Simulation summary

Calculations on BaSrCa2Pt (space group P4/mmm) with r²SCAN yield an electric field gradient asymmetry η at the strontium nucleus of 0.00, a V_zz(Ca) of -4.59 ×10²¹ V/m², a magnitude of C_Q(Ca) of 4.53 MHz and a highest Ca NQR frequency of 0.970 MHz.
With r²SCAN, we obtain for PdCr₂Se₄ (space group No. 227) an electric field gradient asymmetry η at the selenium nucleus of 0.00.
Calculations on RuPt₄ (space group No. 166) with r²SCAN yield an electric field gradient asymmetry η at the ruthenium nucleus of 0.00.
Calculations on HfIr6Ga5 (space group Immm) with r²SCAN yield an electric field gradient asymmetry η at the hafnium nucleus of 0.48.
With r²SCAN, we obtain for CrCo₂Pt₉ (space group No. 123) an electric field gradient asymmetry η at the cobalt nucleus of 0.00.
With r²SCAN, we obtain for Hf₂AgAu₃ (space group No. 99) an electric field gradient asymmetry η at the silver nucleus of 0.00.
Calculations on Mg₃PdPt (space group No. 63) with r²SCAN yield an electric field gradient asymmetry η at the palladium nucleus of 0.06.
Calculations on Y2IrPdIn4 (space group Amm2) with r²SCAN yield an electric field gradient asymmetry η at the palladium nucleus of 1, a magnitude of C_Q(Pd) of 36.5 MHz and a highest Pd NQR frequency of 9.66 MHz.